Calculated properties

Q: What does r2SCAN+rVV10 give for Ca2GaGeP in P2_1/m?
A: The elastic constant (C44) is 25.3 GPa, the elastic constant (C55) is 18.3 GPa, the elastic constant (C66) is 31.7 GPa, the elastic constant (C15) is 10.5 GPa, the elastic constant (C25) is 1.4 GPa and the elastic constant (C35) is 3.5 GPa.

Task: estimate the DFT (r2SCAN) result for Nb4ZnGa intermetallic in P4/mcc.
Answer: elastic constant (C11) 282 GPa, elastic constant (C12) 122 GPa, elastic constant (C13) 116 GPa, elastic constant (C33) 307 GPa, elastic constant (C44) 134 GPa and elastic constant (C66) 102 GPa

Q: What does DFT (r2SCAN) give for CaGa2Al6 intermetallic in P4/mmm?
A: The elastic constant (C11) is 126 GPa, the elastic constant (C12) is 56.0 GPa, the elastic constant (C13) is 38.0 GPa, the elastic constant (C33) is 167 GPa, the elastic constant (C44) is 36.5 GPa and the elastic constant (C66) is 35.8 GPa.

Q: What does r2SCAN+rVV10 give for rubidium chromium tin selenide (RbCrSnSe4) in Pm?
A: The elastic constant (C44) is 13.4 GPa, the elastic constant (C55) is 7.1 GPa, the elastic constant (C66) is 31.3 GPa, the elastic constant (C15) is -0.3 GPa, the elastic constant (C25) is -0.5 GPa and the elastic constant (C35) is -0.4 GPa.

Q: What does DFT (r2SCAN) give for Ba3ZnSn3 intermetallic in C2/m?
A: The elastic constant (C46) is -2.3 GPa.

Q: What does DFT (r2SCAN) give for CaBi4O9 in P2/c?
A: The elastic constant (C44) is 46.5 GPa, the elastic constant (C55) is 49.8 GPa, the elastic constant (C66) is 22.0 GPa, the elastic constant (C15) is -6.9 GPa, the elastic constant (C25) is 1.3 GPa and the elastic constant (C35) is -7.2 GPa.

Q: What does DFT (r2SCAN) give for Sc2BiAs in R-3m?
A: The elastic constant (C11) is 129 GPa, the elastic constant (C12) is 42.3 GPa, the elastic constant (C13) is 56.0 GPa, the elastic constant (C33) is 122 GPa, the elastic constant (C44) is 58.1 GPa and the elastic constant (C14) is 15.1 GPa.

Q: What does DFT (r2SCAN) give for La5Cu4P4O4Cl2 in I4/mmm?
A: The elastic constant (C11) is 173 GPa, the elastic constant (C12) is 47.1 GPa, the elastic constant (C13) is 61.8 GPa, the elastic constant (C33) is 104 GPa, the elastic constant (C44) is 41.0 GPa and the elastic constant (C66) is 55.0 GPa.

Task: estimate the DFT (r2SCAN) result for CoGe in P6/mmm.
Answer: elastic constant (C11) 327 GPa, elastic constant (C12) 122 GPa, elastic constant (C13) 87.6 GPa, elastic constant (C33) 358 GPa and elastic constant (C44) 96.8 GPa

Q: What does r2SCAN+U give for SrNiTi(PO4)3 in R3?
A: The elastic constant (C15) is 2.4 GPa.

Q: What does DFT (r2SCAN) give for alpha-Sm2S3?
A: The elastic constant (C11) is 116 GPa, the elastic constant (C12) is 57.6 GPa, the elastic constant (C13) is 63.6 GPa, the elastic constant (C22) is 159 GPa, the elastic constant (C23) is 54.1 GPa and the elastic constant (C33) is 126 GPa.

Q: What does DFT (r2SCAN) give for TaNb2Au2 intermetallic in I4/mmm?
A: The elastic constant (C11) is 255 GPa, the elastic constant (C12) is 180 GPa, the elastic constant (C13) is 147 GPa, the elastic constant (C33) is 285 GPa, the elastic constant (C44) is 69.7 GPa and the elastic constant (C66) is 101 GPa.

Q: What does r2SCAN+U give for VP2O7 in P2_1?
A: The elastic constant (C44) is 79.5 GPa, the elastic constant (C55) is 38.5 GPa, the elastic constant (C66) is 57.9 GPa, the elastic constant (C15) is -26.4 GPa, the elastic constant (C25) is -37.8 GPa and the elastic constant (C35) is -22.5 GPa.

Task: estimate the DFT (r2SCAN) result for calcium gallium vanadium oxide (Ca2GaVO6) in P2_1/c.
Answer: elastic constant (C44) 125 GPa, elastic constant (C55) 113 GPa, elastic constant (C66) 88.9 GPa, elastic constant (C15) -1.4 GPa, elastic constant (C25) 1.6 GPa and elastic constant (C35) -3.1 GPa

Q: What does DFT (r2SCAN) give for ordered CrMnFeGe0.5Si0.5 in P-4m2?
A: The elastic constant (C11) is 141 GPa, the elastic constant (C12) is 89.2 GPa, the elastic constant (C13) is 84.7 GPa, the elastic constant (C33) is 165 GPa, the elastic constant (C44) is 75.8 GPa and the elastic constant (C66) is 76.9 GPa.

Q: What does DFT (r2SCAN) give for Sc2Hf2Co3 intermetallic in R-3m?
A: The elastic constant (C11) is 168 GPa, the elastic constant (C12) is 61.5 GPa, the elastic constant (C13) is 75.8 GPa, the elastic constant (C33) is 186 GPa, the elastic constant (C44) is 75.5 GPa and the elastic constant (C14) is 20.5 GPa.

Q: What does DFT (r2SCAN) give for YNi4Ga intermetallic in Cmmm?
A: The elastic constant (C44) is 54.9 GPa, the elastic constant (C55) is 91.1 GPa and the elastic constant (C66) is 60.8 GPa.

Q: What does DFT (r2SCAN) give for CrW2TeO12 in P1?
A: The elastic constant (C24) is -27.7 GPa, the elastic constant (C25) is -0.7 GPa, the elastic constant (C26) is 0.9 GPa, the elastic constant (C34) is -21.8 GPa, the elastic constant (C35) is 2.3 GPa and the elastic constant (C36) is 1.5 GPa.

Task: estimate the DFT (r2SCAN) result for Ba3GaSn3 intermetallic in C2/m.
Answer: elastic constant (C44) 24.9 GPa, elastic constant (C55) 16.9 GPa, elastic constant (C66) 13.0 GPa, elastic constant (C15) -1.3 GPa, elastic constant (C25) 2.2 GPa and elastic constant (C35) -1.5 GPa

Task: estimate the r2SCAN+rVV10 result for ordered Ba0.2Ca0.8Se in C2/m.
Answer: elastic constant (C44) 29.2 GPa, elastic constant (C55) 35.6 GPa, elastic constant (C66) 43.0 GPa, elastic constant (C15) -4.7 GPa, elastic constant (C25) -8.6 GPa and elastic constant (C35) 11.6 GPa

Q: What does DFT (r2SCAN) give for titanium tin nitride (Ti4Sn2N) in I4/mmm?
A: The elastic constant (C11) is 187 GPa, the elastic constant (C12) is 137 GPa, the elastic constant (C13) is 48.4 GPa, the elastic constant (C33) is 271 GPa, the elastic constant (C44) is 25.8 GPa and the elastic constant (C66) is 42.8 GPa.

Task: estimate the DFT (r2SCAN) result for Mg3SeS2 in Cc.
Answer: elastic constant (C44) 17.3 GPa, elastic constant (C55) 17.2 GPa, elastic constant (C66) 23.5 GPa, elastic constant (C15) 9.1 GPa, elastic constant (C25) -8.9 GPa and elastic constant (C35) 0.0 GPa

Q: What does DFT (r2SCAN) give for Nb2RuSi2 in P4/mbm?
A: The elastic constant (C11) is 399 GPa, the elastic constant (C12) is 161 GPa, the elastic constant (C13) is 134 GPa, the elastic constant (C33) is 324 GPa, the elastic constant (C44) is 130 GPa and the elastic constant (C66) is 160 GPa.

Q: What does DFT (r2SCAN) give for MgAg2Zn2 in C2/m?
A: The elastic constant (C44) is 41.9 GPa, the elastic constant (C55) is 22.2 GPa, the elastic constant (C66) is 47.0 GPa, the elastic constant (C15) is 32.4 GPa, the elastic constant (C25) is -3.3 GPa and the elastic constant (C35) is -28.0 GPa.